{"compound": "GaAlPAs", "space_group": "Pmm2, no. 25", "system": "-3% biaxial strain parallel to (001), zero out-of-plane strain", "method": "DFT (PBEsol)", "mean nearest-neighbor separation [Å]": 2.345, "d_min(As–first shell) [Å]": 2.388, "longest As bond length in the first coordination shell [Å]": 2.393}
{"compound": "MgNi2Ge", "space_group": "P63/mmc", "method": "r2SCAN meta-GGA", "shortest Ni–Ge bond length [Å]": 2.37, "shortest Mg–Ni bond length [Å]": 2.61}
{"compound": "MgCdZn4Te6", "space_group": "P3m1, no. 156", "method": "r2SCAN meta-GGA", "minimum optical phonon frequency ω_min at the Γ point (imaginary modes negative) [cm-1]": 21.71, "κl,avg (300 K) [W/(m K)]": 6.403, "300 K lattice thermal conductivity (LTC) transverse to the c axis [W/(m K)]": 7.323, "average lattice thermal conductivity of the isotopically pure crystal at 300 K [W/(m K)]": 6.596}
{"compound": "Sr3TaVO8", "space_group": "R3m, no. 160", "system": "lattice parameters set to Sr3VAsO8 values", "method": "DFT (PBEsol)", "minimum optical phonon frequency ω_min at the Γ point (imaginary modes negative) [cm-1]": -146.4, "mean clamped-ion dielectric constant": 3.900, "n_avg (long-wavelength limit, mean over directions)": 1.975, "linear birefringence (e-ray index minus o-ray index)": 0.025}
{"compound": "LiCa4B3N6", "space_group": "Im-3m, no. 229", "system": "holes in the valence band", "method": "HSE06 + spin-orbit coupling", "Seebeck coefficient at 600 K and a carrier concentration of 1e+18 cm⁻³ [uV/K]": 652, "Seebeck coefficient at 600 K and a carrier concentration of 1e+19 cm⁻³ [uV/K]": 454, "Seebeck coefficient at 600 K and a carrier concentration of 1e+20 cm⁻³ [uV/K]": 260, "Seebeck coefficient at 600 K and a carrier concentration of 1e+21 cm⁻³ [uV/K]": 99}
{"compound": "In2Te2Se", "space_group": "Cc, no. 9", "system": "substitutional N on the Se site", "method": "HSE06 hybrid DFT", "(+/2+) thermodynamic transition level above the valence band edge [eV]": 0.32, "(+/2+) thermodynamic transition level below the conduction band edge [eV]": 1.36, "(0/+) thermodynamic transition level above the valence band edge [eV]": 0.62, "(0/+) thermodynamic transition level below the conduction band edge [eV]": 1.06, "(−/0) thermodynamic transition level above the valence band edge [eV]": 0.75, "(−/0) thermodynamic transition level below the conduction band edge [eV]": 0.93}
{"compound": "TlSr16Hf7O32", "space_group": "P2/m, no. 10", "method": "r2SCAN meta-GGA", "remark": "the magnetic order is undecided", "total magnetic moment per atom [μB/atom]": 0.02}
{"compound": "TiSnO4", "space_group": "Cm, no. 8", "system": "substitutional Sb on the Sn site, position 2a, x/a = 0.68, y/b = 0, z/c = 0.65", "method": "HSE06 hybrid DFT", "(0/+) thermodynamic transition level above the valence band edge [eV]": 3.20, "(0/+) thermodynamic transition level below the conduction band edge [eV]": 0.47}
{"compound": "BaGeIrO6", "space_group": "P-31c, no. 163", "method": "r2SCAN meta-GGA", "remark": "the magnetic order is undecided", "maximum magnetic moment on an individual atom [μB]": 1.09, "magnetisation μ0M [T]": 0.00}
{"compound": "K2HgZn2Br6", "space_group": "P-1, no. 2", "method": "r2SCAN+rVV10", "average QTAIM charge of K [e]": 0.87, "average QTAIM charge of Hg [e]": -0.02, "average QTAIM charge of Zn [e]": 1.02, "average QTAIM charge of Br [e]": -0.62}
{"compound": "BaLa2BC2O", "space_group": "Cmcm, no. 63", "system": "(201) surface plane", "method": "r2SCAN meta-GGA", "surface energy per unit area [J/m2]": 0.69}
{"compound": "film of fcc Co(111) on rhombohedral Bi2Te2Se(0001)", "method": "r2SCAN+rVV10", "remark": "this method failed a lab check: work of separation", "W_sep [J/m2]": 1.21}
{"compound": "BaSr4O5", "space_group": "C2/m", "method": "DFT-LDA", "remark": "doubtful", "me* [m_e]": 0.51}
{"compound": "GaAl2N2P", "space_group": "P3m1, no. 156", "system": "-2.25% uniaxial deformation along [11-20]", "method": "SevenNet-l3i5 (machine-learned potential)", "total energy per atom referenced to zero strain [meV atom⁻¹]": 2.411, "stress along the uniaxial loading direction (positive for tension) [GPa]": -2.551}
{"compound": "Cu3Cr4S8", "space_group": "R3m, no. 160", "method": "r2SCAN meta-GGA", "total magnetic moment per atom [μB/atom]": 0.73}
{"compound": "WMoSSe3", "space_group": "P21/m, no. 11", "system": "2D sheet, 1L", "method": "rVV10", "me* [m_e]": 0.48}